crystal & space group & case & theory & average nearest-neighbor outward relaxation at the defect site [Å] & greatest distance moved by any host atom [Å] \\
\hline
Ga₄SeS₃ & No. 156 & neutral Ga(Se), 32-atom cell & PBE+D3(BJ) & -0.030 & 0.149 \\
WRuIr₂O₈ & No. 65 & neutral v(O) (next to 1 Ir, 1 Ru and 1 W), 24-atom cell & GGA-PBE & -0.153 & 0.547 \\
HfNbS₄ & No. 164 & neutral v(Nb), 24-atom cell & PBE+D3(BJ) & -0.019 & 0.181 \\
BaPtSi₃ & No. 107 & neutral v(Si) (5-fold site), 25-atom cell & r²SCAN & 0.370 & 0.391 \\
Zr₃Ti₄N₇ & No. 12 & neutral v(Ti) (site 2 of 2), 42-atom cell & GGA-PBEsol & 0.110 & 0.156 \\
YSc₆AlN₈ & No. 12 & neutral v(N) (next to 5 Sc and 1 Y), 32-atom cell & GGA-PBE & 0.083 & 0.102 \\
Fe₄SbAs & No. 99 & neutral Sb(As), 24-atom cell & GGA-PBEsol & 0.082 & 0.310 \\
WMo₃Se₃Te₅ & No. 6 & neutral v(Te) (site 3 of 5), 24-atom cell & PBE+D3(BJ) & -0.025 & 0.095 \\
SnGeS₃Se & No. 156 & neutral v(S) (site 1 of 3), 24-atom cell & PBE+D3(BJ) & 0.109 & 0.452 \\
TiSiC₂ & No. 156 & neutral v(C) (site 3 of 6), 36-atom cell & r²SCAN & 0.179 & 0.453 \\
HfTiSi₄ & No. 38 & neutral v(Ti), under -2.4% of biaxial strain in the (010) plane (on the ordered crystal's own axes), 30-atom cell & GGA-PBE & -0.096 & 0.162 \\
Cd5Sn & R32 & neutral Cd vacancy (next to 9 Cd and 3 Sn), 24-atom cell & GGA-PBEsol & -0.063 & 0.091 \\
Sc₂GaN₃ & No. 164 & neutral v(N) (next to 3 Ga and 3 Sc), 24-atom cell & GGA-PBE & 0.045 & 0.057 \\